r²SCAN+rVV10 gives Na3PuTi2Te6 (space group C2/m, monoclinic) an occupied Te 5s band center relative to the Fermi level of -11.07 eV, an electron occupation of the 5p subshell per tellurium atom of 4.7 and an occupied Te 5p band center relative to the Fermi level of -2.67 eV.
r2SCAN meta-GGA predicts that Ca6PdO8 (space group Fm-3m, cubic) has a highest longitudinal-optic (LO) polar mode frequency of 576 cm⁻¹.
r²SCAN+U predicts that K2Co3(SO4)3(OH)2·2H2O (space group Cmc21) has a net magnetic moment μ of 0.10 μ_B/atom.
r2SCAN meta-GGA predicts that FeRh2Ir2 (space group Immm) has a principal component of the electric field gradient at the iron site of 1.81 ×10²¹ V/m², a principal component of the electric field gradient at the rhodium site of 1.72 ×10²¹ V/m² and a η of the EFG at Rh of 0.52.
r2SCAN meta-GGA predicts that RhPdGa2 (space group P4/mmm) has a C_abs/V of a small sphere in water (400–700 nm) of 18 μm²/μm³ and a C_abs/V of a small sphere in water (700–1350 nm) of 6.6 μm²/μm³.
r²SCAN+rVV10 gives trigonal BaMg2P2 (0001) on hexagonal MoSe2 (0001), lattice match 2 an ideal work of separation of 0.436 J/m2, a minimum interfacial distance of 2.84 angstrom and an interface dipole barrier of -0.306 eV.
HSEsol gives NbMoVCrC2 (space group P4mm, tetragonal) (remark: without LO-TO splitting) a top zone-centre optical mode of 730 cm⁻¹.
r2SCAN meta-GGA gives BaAuF4 (space group I4/mcm, tetragonal) a computed smallest direct gap of 1.52 eV and a computed SOC-corrected band gap of 1.32 eV.
r2SCAN meta-GGA gives Ag5SF4 (space group I4/m, tetragonal) an unscreened Drude ħω_p of 1.93 eV, a minimum unscreened plasma energy over polarizations of 1.20 eV, a lowest volume plasmon energy Ep of 1.22 eV, a width of the transparent window on the high-energy side of the plasmon of 0.00 eV, a solar absorptance αs (opaque) of 77 % and a light transmittance τv of a 10 nm layer of 81 %.
r²SCAN+DMFT at 600 K with a fixed double counting, paramagnetic predicts that Mn2CuAl (space group Fm-3m) (double counting: fixed, kelvin: 600) has a computed paramagnetic-phase band gap from dynamical mean-field theory of 0.0 eV and a largest equal-time local moment ⟨m_z²⟩^(1/2) from dynamical mean-field theory (DMFT) of 3.25 Bohr magnetons.
r²SCAN with HSE06 band edges gives V_Mg in MgPdPt2O6 (space group Cmmm, orthorhombic) (in equilibrium with the phases into which the crystal would decompose) (remark: further charges may be stable) a defect formation energy E^f for a mid-gap Fermi level of 2.49 eV.
DFT-LDA gives Y3ScGeBiSe2 (space group Pm, monoclinic) (remark: doubtful: it includes the strain energy of another functional's geometry) an enthalpy of formation of -1.38 eV per atom.
r2SCAN meta-GGA predicts that tetragonal Heusler Rh2FeSb has a CIE 1976 lightness of 78, an a* value of -2 and a CIELAB chroma C* of 2.
HSE06 with r²SCAN's spin-orbit shift gives BiOBr on ZrSeS a computed bandgap of ZrSeS of 1.38 eV and a computed bandgap of BiOBr of 3.08 eV.
r²SCAN+rVV10 with HSE06 band edges predicts that the rhombohedral KPrTe2 (10-11)/rhombohedral MgPdF6 (11-20) interface (remark: 4f levels left out) has a valence-band edge of KPrTe2 above that of MgPdF6 of 2.19 eV and a conduction-band edge of KPrTe2 above that of MgPdF6 of -0.44 eV.
r²SCAN+SOC predicts that SrAg2O2 (space group I41/amd, tetragonal) has an undoped thermopower at 900 K with ∇T along a of -370 uV/K and an intrinsic Seebeck coefficient along the c axis at 900 K of -954 uV/K.
Experimentally, unstrained SnS (orthorhombic) has a band gap of 1.09 eV (indirect, bulk). HSE06 hybrid DFT gives β-SnS (space group Cmcm) (+3% biaxial strain in the (001) plane) a computed band gap of 0.75 eV.
r²SCAN+rVV10 predicts that K2HgTiS4 (space group I-4, tetragonal) has an electron occupation of the 3p subshell per sulfur atom of 4.9 and a S 3p-band center vs. VBM (occupied states) of -1.73 eV.
r²SCAN+rVV10 gives Sn6Te5S (space group C2/m, monoclinic) a bulk modulus B0 of 48 GPa.
HSE06 hybrid DFT predicts that C13H15N3S (space group Cc, monoclinic) has a computed band gap of 3.59 eV.
r2SCAN meta-GGA predicts that Pd8AlSn2 (space group Immm, orthorhombic) has an electronic DOS at the Fermi energy of 0.29 per eV per atom.
SevenNet-l3i5 (machine-learned potential) gives PdAlSb (space group F-43m, cubic) (remark: without LO-TO splitting) a top zone-centre optical mode of 179 cm⁻¹.
r2SCAN meta-GGA gives Fr3RuH7 (space group Fmm2, orthorhombic) an energy above hull (E_hull) of 0.0 meV/atom, a theoretical density of 6.22 g/cm^3 and a ΔEf with SOC of -0.269 eV per atom.
r²SCAN+U predicts that NaBa3MoO6 (space group C2/c, monoclinic) has a Curie temperature TC of 4.2 K, a T_MFA of 7.1 K, a Weiss temperature of 7.1 K, a magnon bandwidth of 8.7 meV, a quadratic spin-wave dispersion coefficient of 11 meV Å² and an exchange constant A of 0.02 pJ/m.